First-principles data

Task: estimate the r2SCAN+rVV10 result for SnTl2S3 [#12].
Answer: cell volume (24 atoms) 651.1 Å³ and volume per atom 27.13 Å³

Q: What does PET-OMat-S (machine-learned potential) give for Mo5Mn4Nb [#123]?
A: The unit-cell volume (Z = 1) is 141.9 Å³.

Q: What does r²SCAN give for tetragonal CsAuI3 [I4/mmm]?
A: The unit cell volume (20 atoms) is 856.0 Å³.

Task: estimate the LDA result for Ga2NiSe4 [#82].
Answer: unit cell volume 302.4 Å³ and number of formula units Z 2

Q: What does LDA give for Al5Pt2Ir3 [#123]?
A: The volume of the conventional unit cell (Z = 1) is 135.2 Å³.

Task: estimate the PBEsol result for trichromium dicarbide [#127] (remark: doubtful: the cell's symmetry or starting geometry may have kept it from a lower structure).
Answer: unit cell volume 82.41 Å³ and number of atoms in the cell 10

Q: What does r2SCAN+rVV10 give for C4H6CdO2S4 [#15]?
A: The unit cell volume (68 atoms) is 879.2 Å³ and the volume per atom is 12.93 Å³.

Q: What does r²SCAN give for FeMn4BaGe2Sb [#123]?
A: The unit-cell volume is 358.4 Å³, the number of atoms in the cell is 18 and the volume per atom is 19.91 Å³.

Task: estimate the PBEsol result for potassium metaplumbate [#63].
Answer: cell volume 445.2 Å³ and number of atoms in the cell 24

Task: estimate the r²SCAN result for anticotunnite dimagnesium silicide.
Answer: unit cell volume (Z = 4) 234.6 Å³

Q: What does r²SCAN give for AgCd3C4O12 [#5]?
A: The unit cell volume is 478.4 Å³ and the number of formula units Z is 2.

Q: What does r2SCAN+rVV10 give for TiKRbCl6 [#149]?
A: The unit cell volume (9 atoms) is 287.6 Å³.

Task: estimate the PBEsol result for PbHgCu2S3Se [#8].
Answer: unit cell volume (16 atoms) 359.5 Å³

Task: estimate the PBEsol result for NiV5 [#10].
Answer: unit cell volume (6 atoms) 74.72 Å³

Task: estimate the HSE06 result for pyrochlore Nd2Ce2O7.
Answer: unit-cell volume (Z = 8) 1345 Å³ and volume per atom 15.28 Å³

Task: estimate the r²SCAN result for Sc2Ti2BiSb [I4mm].
Answer: cell volume (Z = 2) 258.2 Å³ and volume per atom 21.52 Å³

Q: What does rigid-ion Morse (force field) give for TiSiO4 [I41md]?
A: The volume of the unit cell (Z = 4) is 226.2 Å³ and the volume per atom is 9.426 Å³.

Q: What does r2SCAN+U give for Sr9FeO10 [Cm]?
A: The cell volume V is 678.8 Å³ and the number of formula units Z is 2.

Task: estimate the r2SCAN+U+rVV10 result for Mn5PbBr12 [#12].
Answer: conventional cell volume (Z = 2) 1018 Å³ and volume per atom 28.27 Å³

Task: estimate the PBEsol result for Au2La [#191].
Answer: unit cell volume 69.86 Å³, number of atoms in the cell 3 and volume per atom 23.29 Å³

Q: What does HSE06+D3(BJ) give for Ga3TlO4Cl4 [#42]?
A: The cell volume V (Z = 4) is 808.3 Å³ and the volume per atom is 16.84 Å³.

Q: What does r²SCAN give for Pt3Zr3As4 [#220]?
A: The volume of the conventional unit cell is 742.0 Å³, the number of atoms in the cell is 40 and the volume per atom is 18.55 Å³.

Q: What does r²SCAN give for La4B6O15 [#15]?
A: The unit-cell volume is 1071 Å³ and the number of atoms in the cell is 100.

Task: estimate the r²SCAN result for Fe2Mo3C [#213].
Answer: volume of the unit cell (24 atoms) 307.4 Å³

Task: estimate the r²SCAN result for CuAu-ordered Ga2AsP [P-4m2].
Answer: unit-cell volume 85.82 Å³, number of formula units Z 1 and volume per atom 21.45 Å³

Task: estimate the PBEsol result for LuAuSi [P63/mmc].
Answer: volume of the unit cell (6 atoms) 114.6 Å³

Q: What does PBEsol give for rocksalt strontium monoxide?
A: The volume of the conventional unit cell (Z = 4) is 135.3 Å³.

Q: What does HSE06 give for BaIr2Ga5 [Immm]?
A: The unit cell volume (16 atoms) is 331.0 Å³.

Q: What does TM give for Al2In2N3As [#25]?
A: The unit cell volume is 122.1 Å³ and the number of formula units Z is 1.

Q: What does r²SCAN give for SnGe2SiO8 [#35]?
A: The conventional cell volume is 229.7 Å³ and the number of formula units Z is 2.

Task: estimate the GFN1-xTB (tight binding) result for V3TiC3 [#160].
Answer: unit-cell volume (hexagonal axes) 205.3 Å³ and number of formula units Z 3

Task: estimate the PBEsol result for Nb3Si4C5Ge2 [#8].
Answer: conventional cell volume (Z = 2) 344.4 Å³ and volume per atom 12.30 Å³